Calculated properties

Task: estimate the PBEsol result for Nb4AsP3 (Pmm2).
Answer: unit cell volume 127.4 Å³ and number of formula units Z 1

Task: estimate the PBEsol result for ZnSbP (P3m1).
Answer: cell volume 58.43 Å³ and number of atoms in the cell 3

Task: estimate the PET-OMat-S (machine-learned potential) result for HgAlSbSe (R3m).
Answer: cell volume V (hexagonal axes) 364.8 Å³, number of formula units Z 3 and volume per atom 30.40 Å³

Task: estimate the r2SCAN+rVV10 result for AuCoTe4 (C2/m).
Answer: unit cell volume (12 atoms) 293.2 Å³

Q: What does r2SCAN give for LuBaO6Br (P312)?
A: The cell volume (Z = 1) is 141.1 Å³.

Task: estimate the SevenNet-0 (machine-learned potential) result for SnZr2 (P63/mmc).
Answer: unit cell volume 135.0 Å³, number of formula units Z 2 and volume per atom 22.49 Å³

Task: estimate the BLYP result for AlIn5Sb6 (Cm).
Answer: cell volume 914.7 Å³ and number of atoms in the cell 24

Task: estimate the PET-OMat-S (machine-learned potential) result for Co3PtNi2 (I41/amd).
Answer: unit cell volume 281.1 Å³ and number of atoms in the cell 24

Q: What does r2SCAN give for Zn3Cd3S2Te4 (Pm)?
A: The unit cell volume is 340.7 Å³ and the number of atoms in the cell is 12.

Task: estimate the PET-OMAD-S (machine-learned potential) result for Mo3W2Nb (Amm2).
Answer: conventional cell volume (Z = 2) 189.4 Å³ and volume per atom 15.79 Å³

Task: estimate the r2SCAN result for CuAgBaS2 (I-4m2).
Answer: cell volume 210.4 Å³ and number of formula units Z 2

Task: estimate the PBEsol+D3 result for AlGaMgS3Te (P1).
Answer: unit cell volume (Z = 1) 164.9 Å³

Task: estimate the PET-OMAD-S (machine-learned potential) result for AlBN2 (R3m).
Answer: volume of the unit cell (hexagonal axes, 12 atoms) 98.45 Å³

Task: estimate the rev-vdW-DF2 result for InYO2 (P63/mmc).
Answer: unit-cell volume 135.2 Å³ and number of formula units Z 2

Task: estimate the r2SCAN+rVV10 result for Mg2PbCdO4 (Pmm2).
Answer: conventional cell volume (Z = 1) 127.8 Å³

Task: estimate the r2SCAN result for ScFeP (Pnma).
Answer: unit-cell volume 173.4 Å³ and number of formula units Z 4

Q: What does r2SCAN give for AuLi3 (Fm-3m)?
A: The volume of the unit cell (Z = 4) is 244.9 Å³.

Task: estimate the PBE+D3(BJ) result for Fe3SSe2 (P3m1).
Answer: unit cell volume (12 atoms) 205.7 Å³ and volume per atom 17.14 Å³

Q: What does SevenNet-l3i5+D3(BJ) (machine-learned potential) give for NbTaO2Br4I2 (Cm)?
A: The volume of the unit cell (20 atoms) is 548.8 Å³.

Task: estimate the SevenNet-l3i5 (machine-learned potential) result for Rh2CoGe (I4/mmm).
Answer: unit cell volume (8 atoms) 108.2 Å³

Q: What does PBEsol give for InAg5Sr (I-4m2)?
A: The unit cell volume (14 atoms) is 283.5 Å³ and the volume per atom is 20.25 Å³.

Task: estimate the MACE-MPA-0 (machine-learned potential) result for Ti6Si2C (P-62m).
Answer: volume of the unit cell 126.6 Å³ and number of formula units Z 1

Task: estimate the r2SCAN+U result for FeNiLiF6 (P42nm).
Answer: unit cell volume (Z = 2) 195.5 Å³

Task: estimate the PBEsol result for CdMgAsCl (P3m1).
Answer: volume of the unit cell (4 atoms) 110.5 Å³

Task: estimate the PBEsol result for half-Heusler HfNiSn (F-43m).
Answer: unit-cell volume 219.7 Å³ and number of atoms in the cell 12

Task: estimate the r2SCAN result for Pt2Co5Al7 (P2/m).
Answer: unit cell volume (Z = 1) 171.7 Å³

Task: estimate the rev-vdW-DF2 result for Ru3Ge (P63/mmc).
Answer: cell volume 113.0 Å³ and number of atoms in the cell 8

Q: What does r2SCAN+SOC give for Ir2Ta (Cmcm)?
A: The volume of the unit cell (12 atoms) is 184.0 Å³.

Q: What does r2SCAN+rVV10 give for Cs2SnO6H6 (R-3)?
A: The volume of the unit cell (hexagonal axes, Z = 3) is 563.9 Å³ and the volume per atom is 12.53 Å³.

Task: estimate the LDA result for YLa5O9 (P3m1).
Answer: unit cell volume (Z = 1) 227.3 Å³ and volume per atom 15.16 Å³

Task: estimate the r2SCAN result for HfLa4N5 (C2/m).
Answer: volume of the conventional unit cell 337.2 Å³ and number of formula units Z 2

Q: What does SevenNet-0 (machine-learned potential) give for ZrNi2Sb (Fm-3m)?
A: The unit cell volume (16 atoms) is 252.1 Å³.